DFT results

With DD-RSH-CAM, we obtain for S vacancy in perovskite CaZrS3 (space group Pnma) (site 4c at 0.46 0.25 0.63) (remark: further charges may be stable) a transition level ε(1+/2+) measured from the VBM of 2.21 eV, a transition level ε(1+/2+) measured down from the CBM of 0.01 eV, a transition level ε(0/1+) measured from the VBM of 2.22 eV and a donor ionization energy (0/1+) of 0.00 eV.
Calculations on the Cr-Fe-Al compound Cr₃FeAl₄ (space group P4/mmm) with HSE06 (remark: not the ground state; doubtful) yield a wavenumber of the lowest-lying optical phonon at the Brillouin zone centre (negative if imaginary) of 119.3 cm⁻¹.